First-principles data

Task: estimate the the Boltzmann equation for a metal (on r²SCAN's electron-phonon coupling, with PBEsol's spin-orbit correction) result for TaHfN in No. 156 (spin-orbit: if heavy).
Answer: phonon-limited electrical resistivity at 300 K 21.64 μΩ·cm, lowest principal value of ρe-ph at 300 K from r2SCAN with any correction for spin-orbit interaction 15.60 μΩ·cm, r2SCAN electrical resistivity anisotropy ratio (max/min, including any SOC correction) 1.72, r2SCAN electron mean free path at 300 K, including any spin-orbit correction 13.8 nm, Drude relaxation time at 300 K (r2SCAN, with any spin-orbit correction) 20.1 fs and r2SCAN resistivity of a square wire of width 8 nm at 300 K, including any spin-orbit correction 42.3 μΩ·cm

Task: estimate the the Boltzmann equation for a metal (on r²SCAN's electron-phonon coupling, with PBEsol's spin-orbit correction) result for SnTi2B in No. 194 (spin-orbit: if heavy).
Answer: phonon-limited electrical resistivity at 300 K 14.09 μΩ·cm, lowest principal value of ρe-ph at 300 K from r2SCAN with any correction for spin-orbit interaction 10.91 μΩ·cm, r2SCAN electrical resistivity anisotropy ratio (max/min, including any SOC correction) 3.10, r2SCAN electron mean free path at 300 K, including any spin-orbit correction 12.5 nm, Drude relaxation time at 300 K (r2SCAN, with any spin-orbit correction) 22.6 fs and r2SCAN resistivity of a square wire of width 8 nm at 300 K, including any spin-orbit correction 22.2 μΩ·cm